DFT (r2SCAN) gives Bi4MgO8 (P1) a highest longitudinal piezoelectric constant e of 2.76 C m⁻², a maximum d$_{33}$ over all directions of 64.5 pC/N, a maximum shear piezoelectric coefficient d of 139 pC/N, an unsigned hydrostatic piezo coefficient d$_{h}$ of 10.8 pC/N, a maximum longitudinal piezoelectric voltage coefficient g$_{33}$* of 204 mV m/N and a max. thickness-mode k² of 25.5 %.
DFT (r2SCAN) gives Ca$_{4}$GeS$_{5}$ (I4, no. 79) a highest longitudinal piezoelectric constant e of 0.96 C m⁻², a maximum d$_{33}$ over all directions of 16.6 pC/N, a maximum shear piezoelectric coefficient d of 41.6 pC/N, an unsigned hydrostatic piezo coefficient d$_{h}$ of 3.1 pC/N, a maximum longitudinal piezoelectric voltage coefficient g$_{33}$* of 47.2 mV m/N and a max. thickness-mode k² of 2.8 %.